We ran r2SCAN on the 99Ru Mössbauer spectrum of Sc5RuIn4 (P4/mmm) and found that its Ru IS vs. Ru metal is -0.02 mm/s, its Ru Mössbauer quadrupole coupling constant e²qQ is 0.70 mm/s, its EFG Vzz (Ru) is 8.98 ×10²¹ V/m² and its Ru-site field-gradient asymmetry parameter is 0.00.

When W2TiCr2N5 (P3m1) (P3m1 ordering, 5% unlike pairs) is calculated with BEEF-vdW (remark: doubtful: it includes the strain energy of another functional's geometry), the E_form is -0.5 eV/atom.

When CoPd4Ni2Cu (P4mm) (+2% biaxial strain in the (001) plane, other dimensions held) is calculated with PBEsol (remark: doubtful: the k-mesh, or the interpolation on it, may be too coarse), the net spin moment is 0.6 μB/atom.

When substitutional Ti on the Ta site (TiTa) in InTaP2O12S (Cc) (in the growth limit that most favours this defect) is calculated with r2SCAN with HSE06 band edges (remark: further charges may be stable), the defect formation energy ΔHD,q (q = 0, EF = EV) is 0.94 eV, the defect formation energy ΔHD,q (q = -1, EF = EV) is 2.61 eV and the defect formation energy ΔHD,q (q = -2, EF = EV) is 7.42 eV.

We ran r2SCAN on AgVZr (P4/nmm) and found that its mean Bader basin volume V_Bader of Zr is 17.7 Å3, its mean Bader basin volume V_Bader of V is 16.0 Å3 and its mean Bader basin volume V_Bader of Ag is 20.6 Å3.

When yellow-phase RbSnI3 (Pnma) is calculated with r2SCAN+rVV10, the elastic constant C44 is 10.1 GPa, the elastic constant C55 is 7.6 GPa and the elastic constant C66 is 12.7 GPa.

We ran HSE06 with spin–orbit coupling on a CdSe/MgSe heterostructure (substrate: MgSe(001)) and found that its conduction-band offset (second layer minus the first layer) is 1.30 eV, its valence-band offset (first layer minus the second layer) is 0.901 eV, its theoretical band gap of the first layer is 1.33 eV and its theoretical band gap of the second layer is 3.52 eV.

We ran r2SCAN on Sc2Co3Ir (P63/mmc) and found that its Néel point is 866 K, its TMF is 1440 K, its θCW is 1240 K, its magnon band width is 889 meV, its highest magnon speed is 50 km/s and its minimum spin-wave velocity is 27 km/s.

We ran r2SCAN on RhMnEuGe2 (I-4m2) and found that its E_form is -0.7 eV/atom.

When InAgCa3 (Cmcm) is calculated with r2SCAN, the elastic constant C11 is 60.1 GPa, the elastic constant C12 is 23.0 GPa, the elastic constant C13 is 10.2 GPa, the elastic constant C22 is 40.6 GPa, the elastic constant C23 is 22.1 GPa and the elastic constant C33 is 62.0 GPa.

When the (11-20) surface of SrAs2O6 (P-31m) (top layer 2 O, then O) is calculated with r2SCAN, the occupied surface-state level above the bulk VBM is 0.48 eV, the empty surface state depth below EC is 0.19 eV and the mean in-plane tensile surface stress is 1.4 N/m.

When BiScAs2O8 (Pnc2) is calculated with SevenNet-0 (machine-learned potential), the arithmetic mean of the Voigt and Reuss shear moduli is 37.13 GPa, the Hill Young's modulus EH is 101.2 GPa, the frequency of the highest optical mode at Γ in the computed cell is 819.4 1/cm, the formation energy referenced to the Pbcn phases of BiAsO4 and ScAsO4 is 24.67 meV/atom, the Poisson's ratio from the Hill-averaged bulk and shear moduli is 0.363 and the longitudinal acoustic velocity (polycrystalline average) is 5.399 km/s.